Calculated properties

tetragonal Mo5Ir4Rh (space group P4/mmm, no. 123)
functional: PET-OMAD-S (machine-learned potential)
bulk modulus B: 291 GPa

tetragonal Ca2TiIr4Si3 (space group P-4m2, no. 115)
functional: r²SCAN
bulk modulus B: 160 GPa